Pr₂Ge₂O₇ (Fd-3m) by DD-r2SCANH (remark: 4f levels left out) -> offset of the lowest direct gap above the band gap computed with DD-r²SCANH 0.22 eV
WMgSrBaN₄ (P2₁/m) by DD-r2SCANH with spin-orbit coupling -> offset of the lowest direct gap above the band gap computed with DD-r²SCANH 0.05 eV
calcium tellurite (P6₃mc) by DD-r2SCANH with spin-orbit coupling -> offset of the lowest direct gap above the band gap computed with DD-r²SCANH 0.00 eV